compound; space group; functional; result
Ca2BN2Cl; C2/m; r²SCAN; "unit-cell volume 244.4 Å³; number of atoms in the cell 12"
SiGe₃; P4̄m2; AM05; "cell volume V 90.55 Å³; number of formula units Z 1"
calcite-type ferric borate; R3̄c; r2SCAN+U; "unit cell volume (hexagonal axes) 270.3 Å³; number of formula units Z 6"
SrBiO2Cl; I4mm; HSE; unit-cell volume (Z = 2) 205.0 Å³